Computed values

Within GGA-PBEsol, Cd3Zn2S3Se2 (P1) is found to have a volume of the unit cell of 236.4 Å³, a number of formula units Z of 1 and a volume per atom of 23.64 Å³. Within r²SCAN, Th3P4-type Th3As4 is found to have a volume of the unit cell (Z = 4) of 705.9 Å³. MgYZn2Al (I-4m2) was studied in OFR2, where its volume of the unit cell (10 atoms) equals 190.5 Å³. Ga2AsN (P-4m2) was studied in GGA-PBEsol, where its volume of the unit cell (Z = 1) equals 65.62 Å³ and its volume per atom equals 16.41 Å³. CsCeCu2As2 (P-3m1) was studied in r²SCAN, where its volume of the unit cell (6 atoms) equals 149.0 Å³. YAl3B2N6 (P3m1) was studied in GGA-PBE, where its volume of the unit cell (Z = 1) equals 121.8 Å³ and its volume per atom equals 10.15 Å³. Within GGA-PBEsol, BaPbZr2O6 (P4/mmm) is found to have a volume of the unit cell of 144.1 Å³ and a number of atoms in the cell of 10. Within HSE06+D3, NbReO4Cl4 (Cm) is found to have a volume of the unit cell (20 atoms) of 410.0 Å³ and a volume per atom of 20.50 Å³. Sr3CaAu2P2 (Cm) was studied in r²SCAN, where its volume of the unit cell equals 489.5 Å³, its number of atoms in the cell equals 16 and its volume per atom equals 30.59 Å³. YTi2Ga4 (I4/mmm) was studied in PET-OMAD-S (machine-learned potential), where its volume of the unit cell (14 atoms) equals 239.1 Å³. Within r²SCAN, TlMo3Se3 (P63/m) is found to have a volume of the unit cell of 324.9 Å³, a number of formula units Z of 2 and a volume per atom of 23.21 Å³. Within GGA-PBE, L12-ordered CuPt3 is found to have a volume of the unit cell of 59.06 Å³, a number of atoms in the cell of 4 and a volume per atom of 14.76 Å³. Within GGA-PBEsol, Y2AlCo2Ir (C2/m) is found to have a volume of the unit cell (Z = 2) of 193.2 Å³. Within HSE06+D3, CdZnTe2 (I-42d) is found to have a volume of the unit cell of 485.3 Å³ and a number of formula units Z of 4. CsLiHgF4 (P21/m) was studied in r²SCAN, where its volume of the unit cell (Z = 2) equals 235.9 Å³. Ag (Fm-3m) was studied in rSCAN, where its volume of the unit cell (4 atoms) equals 69.21 Å³. CaAu2In2 (I4/mmm) was studied in PET-OMat-S (machine-learned potential), where its volume of the unit cell (10 atoms) equals 243.6 Å³ and its volume per atom equals 24.36 Å³. HfPtSi2 (Pmn21) was studied in rVV10, where its volume of the unit cell (8 atoms) equals 127.4 Å³ and its volume per atom equals 15.93 Å³. Sr2Bi2O4Te (I41/amd) was studied in r²SCAN+rVV10, where its volume of the unit cell (36 atoms) equals 895.3 Å³. Al2ZrO5 (Cmcm) was studied in r²SCAN, where its volume of the unit cell (Z = 4) equals 356.7 Å³ and its volume per atom equals 11.15 Å³. Within r²SCAN, HfRh2 (Cmmm) is found to have a volume of the unit cell of 188.5 Å³ and a number of atoms in the cell of 12. La5ThNbO12 (P1) was studied in r²SCAN, where its volume of the unit cell (19 atoms) equals 303.1 Å³. Within r²SCAN+U, Ni13O14 (R-3) is found to have a volume of the unit cell (hexagonal axes) of 755.7 Å³ and a number of formula units Z of 3. BaSi2 (P6/mmm) was studied in PBE+D3, where its volume of the unit cell (Z = 1) equals 73.49 Å³. Within PBE+D3(BJ), NaCdP (P63mc) is found to have a volume of the unit cell (Z = 2) of 145.7 Å³. Zr23S32 (P1) was studied in r²SCAN, where its volume of the unit cell (55 atoms) equals 1115 Å³. Within r²SCAN+U, Cu2O(SeO3) (C2/m) is found to have a volume of the unit cell (Z = 4) of 411.6 Å³. ScAuSn (P63/mmc) was studied in GGA-PBEsol, where its volume of the unit cell equals 121.4 Å³ and its number of atoms in the cell equals 6. Within GGA-PBE, Cs2PtCl6 (Fm-3m) is found to have a volume of the unit cell (Z = 4) of 1189 Å³ and a volume per atom of 33.02 Å³. Within r²SCAN+U, ZnPtV2O8 (Pnnm) is found to have a volume of the unit cell (24 atoms) of 291.8 Å³ and a volume per atom of 12.16 Å³. LiPdSn2 (R3m) was studied in r²SCAN+rVV10, where its volume of the unit cell (hexagonal axes, Z = 3) equals 251.6 Å³. Within EAM (force field), AuCu4Al5 (Cm) (remark: doubtful: it relaxed to a cell whose proportions differ from the given one's by over 8%) is found to have a volume of the unit cell (Z = 2) of 317.9 Å³.